First-principles data

## 4H-silicon carbide, Si_C–C_i complex
HSE06 hybrid DFT results
remark: Si_C–C_i(+2) has rearranged away from the named sites
total spin moment for q = +2: 0 μB

## Ni2GeSi (space group Pmn21), (010) surface, ending in Ge over 2 Ni
r2SCAN meta-GGA results
direction-averaged surface stress (tensile positive): 2.9 N/m

## In2Te5 (space group I4/m), -4.5% biaxial strain in the (001) plane
HSE12s results
remark: without LO-TO splitting
highest phonon wavenumber at q = 0 (without LO–TO splitting): 198 cm-1

## InNi4La2Si3 (space group #115)
r2SCAN meta-GGA results
real permittivity ε′ at 633 nm: -1.2
ε″(633 nm): 14